First-principles data

Formula & Space group & System & Theory & Result \\
\hline
VW & Pm-3m & - & r2SCAN meta-GGA & colour parameter L* 80; CIELAB a* (+ red, − green) 0.00; b* (CIELAB color) 1; CIELAB chroma C* 1 \\
CsLi3I4 & Pm & - & r2SCAN+rVV10 & shortest Li–I bond length 2.71 Å; shortest Cs–I bond length 3.82 Å \\
hafnium nickel germanide (HfNiGe) & Pnma, No. 62 & - & r2SCAN meta-GGA & shear modulus G 94.5 GPa; Young's modulus 240 GPa; Poisson's coefficient ν 0.27; calculated density 11.3 g/cc; bulk modulus −V(∂P/∂V) 172 GPa; A^U 0.14 \\
Ag$_{4}$Sn intermetallic & I4/m, No. 87 & (110) face, 9.2 Å thin film & r2SCAN meta-GGA & calculated energy gap 0.00 eV \\